Computed values

According to AM05, LuO3Y (#156) has a cell volume V of 63.75 Å³ and a number of formula units Z of 1.
At the GGA-PBEsol level, BaCdPd2 (#59) shows a volume of the conventional unit cell of 196.9 Å³ and a number of atoms in the cell of 8.
At the rev-vdW-DF2 level, Mo2NbReS8 (#25) shows a unit cell volume (Z = 1) of 213.5 Å³.
According to GGA-PBEsol, YCd2SbO6 (R3) has a conventional cell volume (hexagonal axes, 30 atoms) of 392.8 Å³.
At the GGA-PBE level, FeSi-type ruthenium monosilicide (#198) shows a volume of the unit cell of 106.2 Å³ and a number of atoms in the cell of 8.
According to PET-OMat-S (machine-learned potential), CaSiSr (#216) has a cell volume of 406.3 Å³ and a number of formula units Z of 4.
According to MACE-MPA-0 (machine-learned potential), CsNaSe (#129) has a cell volume of 206.4 Å³ and a number of formula units Z of 2.
According to HSE, Li2MgSiTe4 (#31) has a volume of the unit cell of 487.7 Å³ and a number of atoms in the cell of 16.